Calculated properties

* SrLu11Ir12 (P4/mmm): r2SCAN net moment 0.00 μB/formula unit
* TmMn6InSn5 (P-6m2): r2SCAN (remark: 4f moments left out) net moment 0.00 μB/formula unit
* Pd7BiAs2 (I4/mmm): r2SCAN net moment 0.00 μB/formula unit
* Li2Mn2Si2O7 (Ama2, no. 40): r2SCAN net moment 0.01 μB/formula unit
* MoF5 (molybdenum pentafluoride) (C2/m, no. 12): PBE+D3 (remark: D3 may have made this false) net moment 0.00 μB/formula unit
* cesium rubidium copper oxide CsRb3Cu2O4 (Amm2, no. 38): PBEsol+U (remark: another spin order may be lower) net moment 2.0 μB/formula unit
* titanium iridium oxide TiIrO3 (R3c, no. 161): LAK (remark: another spin order may be lower) net moment 1.0 μB/formula unit
* Hf-Pd-Co-Ga compound HfPdCoGa (F-43m, no. 216): HSE06 (remark: other calculations of this phase find no net moment) net moment 1.88 μB/formula unit
* manganese tin telluride MnSnTe2 (R-3m, no. 166): r2SCAN+rVV10 net moment 0.00 μB/formula unit
* bismuth nickel tantalum oxide Bi3Ni2TaO9 (P3c1, no. 158): r2SCAN+U net moment 0.00 μB/formula unit
* Mg-Fe-Al compound MgFeAl5 (P4/mmm, no. 123): r2SCAN net moment 0.00 μB/formula unit
* lithium palladium hydride LiPd3H2 (Pmm2, no. 25): r2SCAN net moment 0.00 μB/formula unit
* Na2Si2O5 (sodium disilicate) (I-4, no. 82): r2SCAN net moment 0.00 μB/formula unit
* potassium lithium copper telluride K2LiCuTe2 (Ibam, no. 72): PBE net moment 0.00 μB/formula unit
* FeCo2 (I4/mmm): OFR2 net moment 6.17 μB/formula unit
* RbAs2F7 (C2/m, no. 12): r2SCAN net moment 0.00 μB/formula unit
* FeF3 (iron(III) fluoride) (Cmcm, no. 63): r2SCAN net moment 0.00 μB/formula unit
* Cs3Cl3F4 (I4/mcm, no. 140): r2SCAN net moment 0.00 μB/formula unit
* RhPt2Zn (R-3m): r2SCAN+D3(BJ) (remark: another spin order may be lower) net moment 1.35 μB/formula unit
* barium lanthanum silicide Ba2La3Si7 (P-62m, no. 189): r2SCAN net moment 0.00 μB/formula unit
* Mn-Fe-Pd-Ni compound MnFePdNi (Ama2, no. 40): PBE (remark: another spin order may be lower) net moment 7.56 μB/formula unit
* LaMn2AlGaC (P4mm, no. 99): LDA (remark: another spin order may be lower) net moment 1.20 μB/formula unit
* bismuth copper nickel oxide BiCu3Ni4O12 (Im-3, no. 204): r2SCAN+rVV10 net moment 4.0 μB/formula unit
* calcium magnesium cadmium oxide Ca7MgCd2O10 (Cm, no. 8): r2SCAN net moment 0.00 μB/formula unit
* Na2Cu5Si4O14 (P-1, no. 2): r2SCAN+U net moment 0.00 μB/formula unit
* yttrium copper sulfide YCuS2 (P3m1, no. 156): r2SCAN net moment 0.00 μB/formula unit
* W-Co-Ag compound W3Co4Ag (P3m1, no. 156): LDA (remark: another spin order may be lower) net moment 3.46 μB/formula unit
* niobium vanadium oxide NbVO5 (Pnma, no. 62): r2SCAN+rVV10 net moment 0.00 μB/formula unit
* magnesium cobalt oxide Mg2CoO4 (Cmmm, no. 65): r2SCAN+U net moment 0.00 μB/formula unit
* K-Sc-Ir-Au compound KSc5Ir4Au2 (P4/mmm, no. 123): r2SCAN net moment 0.00 μB/formula unit
* Ti4CoHg (P4/mmm): PBEsol net moment 0.27 μB/formula unit
* AgAlGeSe4 (I-4, no. 82): r2SCAN net moment 0.00 μB/formula unit